First-principles data

At the r2SCAN+rVV10 level, sylvanite (AuAgTe4) shows an elastic constant (C46) of -7.2 GPa.
According to r2SCAN, RhSc3Si3 [C2/m] has an elastic constant (C11) of 224 GPa, an elastic constant (C12) of 79.5 GPa, an elastic constant (C13) of 55.3 GPa, an elastic constant (C22) of 208 GPa, an elastic constant (C23) of 83.9 GPa and an elastic constant (C33) of 229 GPa.
According to r2SCAN, Ru2Tm3Ge3 [Cmcm] has an elastic constant (C11) of 208 GPa, an elastic constant (C12) of 93.1 GPa, an elastic constant (C13) of 67.7 GPa, an elastic constant (C22) of 179 GPa, an elastic constant (C23) of 66.6 GPa and an elastic constant (C33) of 217 GPa.
At the r2SCAN+rVV10 level, PtTa2Se2S4 [C2/m] shows an elastic constant (C44) of 18.1 GPa, an elastic constant (C55) of 19.6 GPa, an elastic constant (C66) of 12.2 GPa, an elastic constant (C15) of 2.9 GPa, an elastic constant (C25) of 3.9 GPa and an elastic constant (C35) of 24.1 GPa.
According to r2SCAN+U+rVV10, Ta2CrF12 [P-1] has an elastic constant (C24) of 5.8 GPa, an elastic constant (C25) of 0.2 GPa, an elastic constant (C26) of 6.6 GPa, an elastic constant (C34) of 1.1 GPa, an elastic constant (C35) of 0.4 GPa and an elastic constant (C36) of -2.9 GPa.
At the r2SCAN+U level, BaMo2O16P4 [P21/c] shows an elastic constant (C11) of 223 GPa, an elastic constant (C12) of 36.9 GPa, an elastic constant (C13) of 45.5 GPa, an elastic constant (C22) of 165 GPa, an elastic constant (C23) of 35.4 GPa and an elastic constant (C33) of 71.6 GPa.
According to r2SCAN, Zn3Pd2Ca2 [C2/m] has an elastic constant (C46) of -0.4 GPa.
At the r2SCAN level, YScRhIr [F-43m] shows an elastic constant (C11) of 194 GPa, an elastic constant (C12) of 119 GPa and an elastic constant (C44) of 52.3 GPa.
At the r2SCAN level, RuMg3Y [P21/m] (remark: elastically unstable) shows an elastic constant (C46) of 6.6 GPa.
According to r2SCAN, KZrHP2O8 [P2/c] has an elastic constant (C44) of 29.5 GPa, an elastic constant (C55) of 11.7 GPa, an elastic constant (C66) of 37.5 GPa, an elastic constant (C15) of 1.2 GPa, an elastic constant (C25) of -10.7 GPa and an elastic constant (C35) of -1.0 GPa.
According to r2SCAN+rVV10, C11H12O5S [P-1] has an elastic constant (C24) of -11.6 GPa, an elastic constant (C25) of 1.0 GPa, an elastic constant (C26) of -2.2 GPa, an elastic constant (C34) of -0.5 GPa, an elastic constant (C35) of -3.3 GPa and an elastic constant (C36) of 0.8 GPa.
At the r2SCAN level, CdMg2O3 [P-3m1] shows an elastic constant (C11) of 281 GPa, an elastic constant (C12) of 92.6 GPa, an elastic constant (C13) of 88.4 GPa, an elastic constant (C33) of 320 GPa, an elastic constant (C44) of 79.0 GPa and an elastic constant (C14) of -9.1 GPa.
At the r2SCAN+rVV10 level, Ba6IrO2 [C2/m] shows an elastic constant (C44) of 7.3 GPa, an elastic constant (C55) of 9.9 GPa, an elastic constant (C66) of 3.3 GPa, an elastic constant (C15) of 3.9 GPa, an elastic constant (C25) of 2.0 GPa and an elastic constant (C35) of 11.7 GPa.
At the r2SCAN level, sodium tetrahydroxyborate [P212121] shows an elastic constant (C44) of 25.0 GPa, an elastic constant (C55) of 18.6 GPa and an elastic constant (C66) of 13.6 GPa.
At the r2SCAN level, NiCu4Si2S7 [P1] shows an elastic constant (C24) of -12.9 GPa, an elastic constant (C25) of -3.2 GPa, an elastic constant (C26) of -3.4 GPa, an elastic constant (C34) of 12.7 GPa, an elastic constant (C35) of 0.0 GPa and an elastic constant (C36) of 3.9 GPa.
At the r2SCAN level, Al2Pd4YLa [P-6m2] shows an elastic constant (C11) of 169 GPa, an elastic constant (C12) of 87.2 GPa, an elastic constant (C13) of 67.5 GPa, an elastic constant (C33) of 130 GPa and an elastic constant (C44) of 29.2 GPa.